Simulation summary

monoclinic HfO₂, substitutional magnesium impurity at the hafnium site neighboring interstitial fluorine by hybrid DFT (HSE06) (remark: Mg_Hf–F_i can rearrange into a lower defect) → total spin moment for q = -3 0 Bohr magnetons